Computed values

- C11H16O5 (P-1): r2SCAN+rVV10 conduction-band effective mass 13.00 m₀
- MoSi2-type Au2Al, point defect Pb_Al, sublattice concentration 1/9: r2SCAN+SOC (remark: doubtful: it includes the strain energy of another functional's geometry) substitution energy 2.45 eV
- TlLa5Se8 (I-4): r2SCAN+rVV10 computed minimum direct band gap with spin-orbit coupling 1.85 eV
- NiRh3Zn2 (Cmmm): r2SCAN with spin–orbit coupling spin-only magnetisation 0.35 T
- Rh2CuGa (P4/mmm): DFT-r2SCAN average QTAIM atomic volume of Rh 15.6 Å³, average QTAIM atomic volume of Cu 10.4 Å³, average QTAIM atomic volume of Ga 10.6 Å³
- VIr5 (Cmmm): DFT-r2SCAN mean net atomic charge of V from Bader analysis 1.41 e, mean net atomic charge of Ir from Bader analysis -0.28 e
- MnPo (F-43m): r2SCAN+rVV10 G-modulus 9 GPa, Young's modulus 26 GPa
- V3NiIr2 (Cmmm): DFT-r2SCAN G-modulus 115 GPa, Young's modulus 300 GPa, Poisson's ratio σ 0.30, calculated density 12.7 g/cm³, bulk modulus −V(∂P/∂V) 252 GPa, universal anisotropy factor AU 1.1
- Ca2RhCu3Ge4 (P-4m2): DFT-r2SCAN perceptual lightness L* 82, a* 0.00, b* (CIELAB color) 18, C*ab 18
- trigonal praseodymium(III) oxide (0001) deposited on hexagonal molybdenum diselenide (0001): r2SCAN+rVV10 with HSE06 band edges (remark: 4f levels left out) Ev(Pr2O3) - Ev(MoSe2) -1.44 eV, Ec(Pr2O3) - Ec(MoSe2) 2.36 eV
- Y3Sc2Al3O12 (Ia-3d): r2SCANh unit cell dimension a 12.309 Å; vs lab value: a = 12.271 Å (garnet)
- ordered Sc0.25Ga0.5Al0.25N (R-3m): DFT-r2SCAN calculated density 5.756 g/cm³, mean distance to the closest neighbouring atom 2.109 Å, unit cell dimension a 3.020 Å, unit-cell parameter c 29.30 Å, average of the 6 shortest interatomic distances from the Ga site 2.125 Å
- ordered Ga0.75Al0.25P (I-42m), point defect Va_P, under the most favorable growth conditions for the defect: r2SCAN with HSE06 band edges (remark: further charges may be stable) formation energy in the -3 charge state with the Fermi level at the valence band maximum 8.66 eV
- CeCmO4 (P4/mmm): DFT-r2SCAN ⟨γ⟩_Wulff 0.85 J/m2, proportion of the equilibrium particle surface occupied by the dominant facet type 100 %, Wulff shape flatness 1, elongation of the equilibrium morphology 1, sphericity of the equilibrium crystal shape 0.85, energy of formation for a particle 5 nanometres in size -3.264 eV per atom
- CaRu2Ga3 (P6/mmm): DFT-r2SCAN intensity reflection coefficient at 450 nm 39 %, intensity reflection coefficient at 550 nm 41 %, intensity reflection coefficient at 633 nm 40 %, intensity reflection coefficient at 650 nm 41 %
- Sr2P2Se6 (P21/c): r2SCAN+rVV10 calculated density 4.43 g/cm³, E_hull (compound itself excluded from the hull) -154 meV per atom, crystal binding energy relative to isolated atoms 3.86 eV per atom
- ScTaN2 (P63/mmc): DFT-r2SCAN density of states at the Fermi energy 0.007 per eV per atom
- Sc2TaRu3 (Cmmm): DFT-r2SCAN density of states at the Fermi level with spin-orbit coupling 0.28 per eV per atom, atomisation energy per atom including spin-orbit effects 6.32 eV per atom
- Y2MnAuC (P4/mmm): DFT-r2SCAN free-carrier plasma energy without interband screening 3.13 eV, lowest unscreened intraband plasma energy over electric-field directions 3.02 eV, lowest-energy plasmon 13.48 eV, solar absorptance at zero transmittance 50 %, daylight transmission at 10 nm thickness 31 %, width of the hyperbolic region 0.00 eV
- Mg4IrCu2 (R-3m): DFT-r2SCAN width of the hyperbolic region 0.00 eV, mean ε2 over 800–2500 nm (interband only, no Drude term) 30
- ordered SrS0.25Se0.75 (R-3m): DFT-r2SCAN ΔHf -2.40 eV per atom
- AcPd4Al (Cmmm): DFT-r2SCAN free-carrier plasma energy without interband screening 3.66 eV, lowest unscreened intraband plasma energy over electric-field directions 3.25 eV, lowest-energy plasmon 11.72 eV, −Re(ε)/Im(ε) at a wavelength of 633 nm 0.30, solar absorptance at zero transmittance 38 %, daylight transmission at 10 nm thickness 26 %
- BaAgAuGeS4 (C2): r2SCAN+rVV10 average second-order on-site IFC of Ag atoms 63 N/m, average second-order on-site IFC of Ba atoms 56 N/m, average second-order on-site IFC of Au atoms 109 N/m, average second-order on-site IFC of Ge atoms 254 N/m, average second-order on-site IFC of S atoms 132 N/m
- ScHfGe2 (Amm2): DFT-r2SCAN principal EFG component Vzz at the Sc site -0.27 ×10²¹ V/m², EFG asymmetry parameter η at the Sc site 0.03, modulus of the scandium nuclear quadrupole coupling e²Qq/h 1.46 MHz, highest zero-field quadrupole resonance frequency of the Sc nuclei 0.313 MHz, principal EFG component Vzz at the Hf site 1.45 ×10²¹ V/m², EFG asymmetry parameter η at the Hf site 0.46
- SrCuF6 (P-1): DFT-r2SCAN hydrostatic pressure coefficient of the energy gap -6.1 meV/GPa, computed dE_g/d ln V 0.30 eV, computed volume deformation potential of the minimum direct band gap 0.00 eV, d ln μ/d ln V of the magnetic moment μ -0.14, bulk modulus −V(∂P/∂V) 49.0 GPa
- SrIrSn (C2/m): DFT-r2SCAN principal EFG component Vzz at the Sr site -6.89 ×10²¹ V/m², EFG asymmetry parameter η at the Sr site 0.30, modulus of the strontium nuclear quadrupole coupling e²Qq/h 50.8 MHz, highest zero-field quadrupole resonance frequency of the Sr nuclei 8.41 MHz, principal EFG component Vzz at the Sn site 22.4 ×10²¹ V/m², EFG asymmetry parameter η at the Sn site 0.65
- K3LaNp2Te6 (C2/m): r2SCAN+rVV10 magnetic moment at the Np site 3.86 Bohr magnetons
- CaCu3Al2Os2O12 (Pn-3): r2SCAN+U maximum on-site magnetic moment 1.28 Bohr magnetons, μ_0M_s 0.18 T, energy by which FM order is favored over the best competing order -170.9 meV per magnetic atom
- CuGaGeTe4 (I-4): r2SCAN+rVV10 shifted to the HSE06 gap no(589 nm) 3.93, refractive index along the c axis at 589 nm 3.67
- Ir3Mg4 (R-3m): DFT-r2SCAN (remark: doubtful: it relaxed to a cell whose proportions differ from the given one's by over 8%) mean density of states in a window of roughly ±0.2 eV centred on EF 0.807 states/eV per atom
- HfSc2Ru3 (P4/mmm): DFT-PBEsol minimum optical phonon frequency ω_min at the Γ point (imaginary modes negative) 78.54 cm⁻¹, phonon-limited resistivity along the c axis at 300 K 5.871 micro-ohm cm, mean free path le of conduction electrons at 300 K 16.68 nm
- Al4PAsSb2 (R3m): DFT-r2SCAN minimum optical phonon frequency ω_min at the Γ point (imaginary modes negative) 47.38 cm⁻¹, lattice thermal conductivity (κxx + κyy + κzz)/3 at 300 K 28.54 W/m-K, κL (⊥ c, 300 K) 33.36 W/m-K, isotopically pure lattice thermal conductivity κ_pure at 300 K, averaged over x, y and z 28.92 W/m-K